[r2SCAN+rVV10] Ba8PdPt3 (space group R-3m): real permittivity ε′ at 633 nm = -0.78, Im(ε) at 633 nm = 7.2